First-principles data

We ran r2SCAN, harmonic, at constant volume on hexagonal ordered LiTa0.5Nb0.5O2 (P-6m2, No. 187) and found that its C_V(298 K) from r2SCAN harmonic phonons is 74.4 J/(mol K).